compound & space group & method & superconducting T$_c$ for a Coulomb pseudopotential of 0.10 [K] & superconducting T$_c$ for a Coulomb pseudopotential of 0.16 [K] \\
\hline
Ca$_4$Pd$_5$P$_5$ & Cmcm, orthorhombic & DFT (PBEsol) & 0.60 & 0.00 \\
CuAl & Pnma & r2SCAN meta-GGA & 0.00 & 0.00 \\
Ca2Cu6P5 & I4/mmm & r2SCAN meta-GGA & 1.2 & 0.35 \\
fluorite-type AuGa$_2$ & - & PBEsol + spin-orbit coupling & 1.2 & 0.35 \\